When La4NiPt3Zn2 [Cm, monoclinic] is calculated with PBEsol, the volumetric mass density is 10.28 g/cc, the mean nearest-neighbour (NN) spacing is 2.750 Å, the length of lattice vector a is 7.181 Å, the lattice constant b is 8.563 Å, the cell length c is 7.162 Å and the conventional unit cell angle β is 102.7 deg.